DFT results

[PBE] AuCNS (space group P63mc): unit-cell volume (Z = 2) = 176.8 Å³, volume per atom = 22.11 Å³
[r2SCAN] calcite-type sodium nitrate: volume of the unit cell (hexagonal axes, 30 atoms) = 365.4 Å³
[r2SCAN] LiBeSiAsSe2 (space group C2221): cell volume = 486.2 Å³, number of atoms in the cell = 24
[PBE] FeRu2V (space group Fm-3m): cell volume V (Z = 4) = 213.9 Å³, volume per atom = 13.37 Å³
[r2SCAN] Al5CoFe4 (space group P4/mmm): volume of the unit cell = 124.9 Å³, number of atoms in the cell = 10, volume per atom = 12.49 Å³
[r²SCAN+rVV10] Rb2CaMgSb2 (space group P-4m2): volume of the unit cell = 220.1 Å³, number of formula units Z = 1, volume per atom = 36.69 Å³
[PBE] potassium hexabromoselenate (K2SeBr6) (space group Fm-3m): cell volume = 1216 Å³, number of formula units Z = 4
[PBE] CSeTiV (space group Pnma): volume of the unit cell = 206.4 Å³, number of atoms in the cell = 16, volume per atom = 12.90 Å³
[PBE] Ga8PAs7 (space group Cm): cell volume = 747.2 Å³, number of formula units Z = 2
[r2SCAN] CoNd3P2 (space group Pnma): unit-cell volume (24 atoms) = 536.4 Å³, volume per atom = 22.35 Å³
[HSE06] AsGa4Sb3 (space group I-42m): unit cell volume = 435.8 Å³, number of formula units Z = 2
[r2SCAN] Cd2Li2PSb (space group R3m): unit cell volume (hexagonal axes) = 392.6 Å³, number of formula units Z = 3
[LDA] colquiriite LiCAF: conventional cell volume = 197.1 Å³, number of atoms in the cell = 18, volume per atom = 10.95 Å³
[PBEsol] niobium (Nb) (space group Im-3m): volume of the unit cell (2 atoms) = 35.03 Å³, volume per atom = 17.52 Å³
[MACE-MPA-0 (machine-learned potential)] lithium indium oxide (LiInO2) (space group R-3m): unit-cell volume (hexagonal axes) = 168.0 Å³, number of formula units Z = 3
[rev-vdW-DF2] copper(I) bromide (CuBr) (space group R3m): volume of the unit cell (hexagonal axes) = 400.7 Å³, number of formula units Z = 9
[r2SCAN] Ga4HfTi2 (space group I4/mmm): cell volume V = 228.9 Å³, number of atoms in the cell = 14, volume per atom = 16.35 Å³
[LAK] Al20LaTi2 (space group Fd-3m): unit cell volume (Z = 8) = 3165 Å³
[PBEsol] Co3NiSc6Zn2 (space group I4mm): unit-cell volume (24 atoms) = 379.2 Å³, volume per atom = 15.80 Å³
[r2SCAN] C2MoTa (space group P4/mmm): volume of the conventional unit cell = 43.11 Å³, number of formula units Z = 1, volume per atom = 10.78 Å³
[PBEsol] VPt (space group P4/mmm): unit cell volume = 27.48 Å³, number of formula units Z = 1
[r2SCAN] Au2MgS3SeSi (space group Cm): unit cell volume = 357.8 Å³, number of atoms in the cell = 16
[PET-OMAD-S (machine-learned potential)] MgPb4S5 (space group R3m): unit cell volume (hexagonal axes) = 924.1 Å³, number of formula units Z = 3, volume per atom = 30.80 Å³
[r2SCAN] CsNbO6W (space group Cc): cell volume (36 atoms) = 567.0 Å³